At the r2SCAN+rVV10 level, aluminum at the niobium position (next to 6 S) in trigonal Pt₃Nb₂S₆Se₄ (P3m1, No. 156) (on 1 of 6 sublattice sites) shows a DOS near EF (about ±0.4 eV) of 0.264 states/eV per atom.
According to DFT (PBEsol), cubic PtMn₃ (Pm-3n, No. 223) (↑↑↓ spin order) (remark: doubtful: the average over energy may be far from the value at the Fermi level itself, and can even change the other way) has a DOS near EF (about ±0.2 eV) of 1.323 states/eV per atom.
At the HSE06+D3 level, cubic NO₂ (Im-3, No. 204) (pressurized to 3 GPa) shows a lowest Γ-point phonon frequency excluding acoustic modes (imaginary reported as negative) of 76.89 1/cm.
At the r2SCAN+U level, the (001) monoclinic Ta₂MnCa₂O₈ surface (C2/c, No. 15) (a half-occupied layer of O termination above a half-occupied layer of O, a half-occupied layer of O and O) shows a change in distance of the outermost O atoms from the slab midplane on relaxation of -0.54 Å.
At the r2SCAN meta-GGA level, V/Zn site exchange in α-V₂Zn₂O₇ (charge: 0) shows an energy cost of swapping two nearby atoms of 2.95 eV.
According to r2SCAN meta-GGA, Ir2Ga (P2/m) has a volume per atom of 14 Å³/atom.
At the r2SCAN meta-GGA level, trigonal Ga₆NiMgCa₂ (P-3m1, No. 164) shows a stiffness coefficient c11 of 122 GPa, a stiffness coefficient c12 of 49.4 GPa, a stiffness coefficient c13 of 31.1 GPa, a stiffness coefficient c33 of 106 GPa, a stiffness coefficient c44 of 28.9 GPa and a stiffness coefficient c14 of -14.2 GPa.
According to r2SCAN meta-GGA, tetragonal PtCo₂V₃ (P4/mmm, No. 123) (cell parameters taken from V₃Rh₂Pt) has a mean nearest-neighbour distance of 2.615 Å and an average distance from the Co site to its 12 nearest neighbors of 2.634 Å.
At the r2SCAN meta-GGA level, rhombohedral PtIr (R-3m, No. 166) (cell parameters taken from IrRh) shows a calculated band-gap energy of 0.0 eV.
At the r2SCAN+U level, triclinic AgPuP₂O₈ (P-1, No. 2) shows a mean net atomic charge of Ag from Bader analysis of 1.14 e, a mean net atomic charge of Pu from Bader analysis of 2.67 e, a mean net atomic charge of P from Bader analysis of 3.88 e and a mean net atomic charge of O from Bader analysis of -1.45 e.
At the HSE06 hybrid DFT level, rhombohedral WSrF₆ (R-3, No. 148) shows a calculated minimum vertical gap between the valence and conduction bands of 2.17 eV.
According to rigid-ion Morse (force field), tetragonal Li₂SrO₂ (I4₁/amd, No. 141) has a volume per atom of 14 Å³/atom.